Within phonons alone in r²SCAN, at 300 K, Ti4B4CO (R3m) is found to have a mean free path of conduction electrons at 300 K with the r2SCAN meta-GGA of 11.4 nm.

Within phonons alone in r²SCAN, at 300 K, ScMgIr2 (Fm-3m, no. 225) is found to have a mean free path of conduction electrons at 300 K with the r2SCAN meta-GGA of 25.5 nm.